Simulation summary

Sc3In2GaN6 (P3m1)
functional: HISS
unit cell volume: 167.9 Å³
number of atoms in the cell: 12